Computed values

Task: estimate the r2SCAN meta-GGA result for MgZn2SSe2 [Imm2].
Answer: unit-cell volume 272.8 Å³ and number of atoms in the cell 12

Task: estimate the r2SCAN meta-GGA result for RbInO2 [C2/c].
Answer: unit-cell volume 467.5 Å³ and number of atoms in the cell 16

Task: estimate the DFT (PBEsol) result for AlGaP2 [P3m1, No. 156].
Answer: unit-cell volume 81.14 Å³ and number of formula units Z 1

Task: estimate the MACE-MPA-0+D3(BJ) (machine-learned potential) result for Mo3WS8 [Imm2, No. 44].
Answer: unit-cell volume (24 atoms) 428.6 Å³

Task: estimate the OFR2 result for Ti7Mn2 [C2/m, No. 12].
Answer: unit-cell volume 273.2 Å³ and number of atoms in the cell 18

Task: estimate the r2SCAN meta-GGA result for Ce2Zn6Ge3 [P-62m, No. 189].
Answer: unit-cell volume 206.7 Å³, number of atoms in the cell 11 and volume per atom 18.79 Å³

Q: What does r2SCANh give for La8PdTa6WO32 [P1, No. 1]?
A: The unit-cell volume (48 atoms) is 649.0 Å³.

Q: What does DFT-LDA give for ZnIn2P2I2 [R3m, No. 160]?
A: The unit-cell volume (hexagonal axes, Z = 6) is 1199 Å³ and the volume per atom is 28.55 Å³.

Q: What does r2SCAN meta-GGA give for AlB2-type NbB2?
A: The unit-cell volume (3 atoms) is 27.68 Å³ and the volume per atom is 9.226 Å³.

Task: estimate the PET-OMat-S (machine-learned potential) result for RhBi2 [P-1, No. 2].
Answer: unit-cell volume (Z = 4) 324.2 Å³

Q: What does PET-MAD-S 1.6 (machine-learned potential) give for Mg7ZnO8 [Pmmm]?
A: The unit-cell volume is 149.3 Å³, the number of atoms in the cell is 16 and the volume per atom is 9.329 Å³.

Task: estimate the r2SCAN meta-GGA result for Co4AgRu5 [P4/mmm, No. 123] (remark: doubtful).
Answer: unit-cell volume (Z = 1) 128.9 Å³

Q: What does r2SCAN+D3(BJ) give for LuHAt2 [P6_3/mmc, No. 194]?
A: The unit-cell volume is 218.5 Å³ and the number of formula units Z is 2.

Q: What does vdW-DF3-opt2 give for KRbCdSnCl6 [R3]?
A: The unit-cell volume (hexagonal axes) is 879.8 Å³, the number of formula units Z is 3 and the volume per atom is 29.33 Å³.

Task: estimate the r2SCAN meta-GGA result for SrCo2Sn8 [Cccm].
Answer: unit-cell volume (88 atoms) 2130 Å³

Q: What does SevenNet-0 (machine-learned potential) give for PdAl [R-3m, No. 166]?
A: The unit-cell volume (hexagonal axes, Z = 3) is 91.72 Å³.